Simulation summary

With DFT (r2SCAN), we obtain for a Ni substitutional on Mo (Ni_Mo) in tantalum molybdenum nitride TaMoN (P4/nmm) (1 in 8) (remark: doubtful) a mean distance from the doped site to its nearest neighbour of 2.077 Å.